DFT results

formula & symmetry & system & functional & remark & result \\
\hline
Ba5Ga4 & C2/m & - & r²SCAN & - & formation energy relative to the convex hull 26 meV per atom; cohesive energy per atom 2.81 eV/atom; density of states at the Fermi level 0.51 per eV per atom; band value of the electronic specific heat coefficient 10.89 mJ/(mol K²); D$_{calc}$ 5.06 g/cm^3 \\
ZrPdCuSi$_{2}$ & I$\bar{4}$m2 & - & r²SCAN & - & formation energy relative to the convex hull 0.0 meV per atom; cohesive energy per atom 5.30 eV/atom; density of states at the Fermi level 0.26 per eV per atom; band value of the electronic specific heat coefficient 3.10 mJ/(mol K²); D$_{calc}$ 7.02 g/cm^3 \\
amorphous Sb31As19Se50 & - & - & r2SCAN+rVV10 & a learned potential made the glass & phonon entropy at room temperature 5.29 k_B per atom; ZPE 23.1 meV per atom \\
CeH2CP2O6 & C2/m & - & r2SCAN+U & - & vibrational entropy at 50 K 12 J/(mol K); vibrational entropy at 100 K 44 J/(mol K); vibrational entropy at 200 K 114 J/(mol K); vibrational entropy at 298 K 174 J/(mol K); vibrational entropy at 600 K 318 J/(mol K); vibrational entropy at 1000 K 448 J/(mol K) \\
ordered Sr$_{0.75}$Ca$_{0.25}$Mg$_{2}$ & R3m & - & r²SCAN & - & formation energy relative to the convex hull 7 meV per atom; cohesive energy per atom 1.87 eV/atom; density of states at the Fermi level 0.75 per eV per atom; band value of the electronic specific heat coefficient 5.28 mJ/(mol K²); D$_{calc}$ 2.24 g/cm^3 \\
ScRuIn(10$\bar{1}$0) surface & P$\bar{6}$2m & slab thickness = 10.9 Å & PBEsol+DMFT & - & Sommerfeld parameter γ 5.016 mJ/(mol K²) \\
Ba3SmInS6 & R-3c & - & r2SCAN+rVV10 & - & vibrational entropy at 50 K 48 J/(mol K); vibrational entropy at 100 K 142 J/(mol K); vibrational entropy at 200 K 292 J/(mol K); vibrational entropy at 298 K 392 J/(mol K); vibrational entropy at 600 K 578 J/(mol K); vibrational entropy at 1000 K 716 J/(mol K) \\
BaAgSb & P6$_{3}$/mmc & - & r2SCAN+rVV10, harmonic & - & first phonon band gap edge ratio from r2SCAN (upper/lower, 1 when there is no gap) 1.07; r2SCAN-calculated energy of zero-point motion 17.0 meV per atom; DFT (r2SCAN) vibrational entropy at T = 298 K 142.5 J/(mol K) \\
Hg$_{3}$(AsO$_{4}$)Br & P2$_{1}$3 & - & r²SCAN & - & constant-volume heat capacity at 50 K 78.3 J/(mol K); constant-volume heat capacity at 100 K 123.3 J/(mol K); constant-volume heat capacity at 200 K 166.5 J/(mol K); constant-volume heat capacity at 298 K 188.1 J/(mol K); constant-volume heat capacity at 600 K 212.4 J/(mol K); constant-volume heat capacity at 1000 K 219.6 J/(mol K) \\
wolframite-type gallium tantalate (GaTaO4) & - & - & r²SCAN & - & constant-volume heat capacity at 50 K 12.6 J/(mol K); constant-volume heat capacity at 100 K 40.2 J/(mol K); constant-volume heat capacity at 200 K 85.2 J/(mol K); constant-volume heat capacity at 298 K 110.4 J/(mol K); constant-volume heat capacity at 600 K 137.4 J/(mol K); constant-volume heat capacity at 1000 K 144.6 J/(mol K) \\
amorphous Hf–Si–Al–O (18.9 at.% Hf, 9 at.% Si, 6.5 at.% Al and 65.6 at.% O) & - & - & r2SCAN+rVV10 & a learned potential made the glass & phonon entropy at room temperature 2.10 k_B per atom; ZPE 81.4 meV per atom \\
Au8Zn3In2 & Cmmm & - & r²SCAN & - & formation energy relative to the convex hull 60 meV per atom; cohesive energy per atom 2.96 eV/atom; density of states at the Fermi level 0.34 per eV per atom; band value of the electronic specific heat coefficient 10.5 mJ/(mol K²); D$_{calc}$ 13.33 g/cm^3; formation enthalpy with spin-orbit coupling -0.156 eV/atom \\
Ag$_{4}$TeO$_{5}$ & I4/m & - & r²SCAN & - & constant-volume heat capacity at 50 K 76 J/(mol K); constant-volume heat capacity at 100 K 128 J/(mol K); constant-volume heat capacity at 200 K 184 J/(mol K); constant-volume heat capacity at 298 K 211 J/(mol K); constant-volume heat capacity at 600 K 238 J/(mol K); constant-volume heat capacity at 1000 K 245 J/(mol K) \\
K$_{2}$Ca(CO$_{3}$)$_{2}$ & R$\bar{3}$m & - & r²SCAN & - & vibrational entropy at 50 K 20 J/(mol K); vibrational entropy at 100 K 73 J/(mol K); vibrational entropy at 200 K 166 J/(mol K); vibrational entropy at 298 K 235 J/(mol K); vibrational entropy at 600 K 383 J/(mol K); vibrational entropy at 1000 K 508 J/(mol K) \\
MoMnAl$_{2}$ & P4mm & - & r²SCAN & - & formation energy relative to the convex hull 182 meV per atom; cohesive energy per atom 4.15 eV/atom; density of states at the Fermi level 0.31 per eV per atom; band value of the electronic specific heat coefficient 2.92 mJ/(mol K²); D$_{calc}$ 6.26 g/cm^3 \\
Pd$_{5}$Si & P$\bar{6}$2m & - & PBEsol+DMFT & - & Sommerfeld parameter γ 6.744 mJ/(mol K²) \\